Compound	Symmetry	System	Method	Best power factor with electrons, as a mean over directions, by a model fitted to full matrix elements [μW/(cm K²)]
SrHfN2	#129	-	a model fitted to full electron-phonon transport (PBEsol, on bands fitted to HSE06's)	6.4
K2AgP	#63	-	a model fitted to full electron-phonon transport (PBEsol, on bands fitted to HSE06's)	5.0
Cu2Al2Te3Se	Fmm2	carriers: electrons	a model fitted to full electron-phonon transport (PBEsol, on bands fitted to HSE06's, with spin-orbit coupling)	14
MgCd2S3	#36	-	a model fitted to full electron-phonon transport (PBEsol, on bands fitted to HSE06's)	3.5